Computed values

compound, space group, functional, result
MgTiO3, P4mm, SevenNet-l3i5 (machine-learned potential), unit cell volume (5 atoms) 64.40 Å³
InAlSb2, R3m, PBE, cell volume V (hexagonal axes) 400.8 Å³; number of atoms in the cell 12